Formula; Space group; Functional; Remark; Result
RbBiF₆; No. 148; DFT-r2SCAN; -; total magnetic moment 0.00 μB/formula unit
SrCr2Si2O8; P-3c1; PBE+U; -; total magnetic moment per formula unit 0.00 μB
SrAu2O4; I41/a; DFT-r2SCAN; -; net magnetic moment 0.00 μB/formula unit
HgF₂·H₂O; No. 14; r2SCAN+rVV10; -; net moment 0.00 μB/formula unit
Ba₂CoMoO₆; No. 123; DFT-PBE; another spin order may be lower; total spin moment 2.80 μB/formula unit
La₂GdO₄Cl; No. 123; r2SCAN+rVV10; -; magnetic moment 0.00 μB/formula unit
TaTiCrRu; No. 99; r2SCAN+rVV10; -; total spin moment 0.76 μB per formula unit
FeTiN; No. 129; DFT-r2SCAN; -; total magnetic moment per formula unit 0.00 μ_B